We ran r2SCAN+rVV10 on HgCdTe2 (I-42d) and found that its volume of the conventional unit cell is 554.6 Å³, its number of atoms in the cell is 16 and its volume per atom is 34.66 Å³.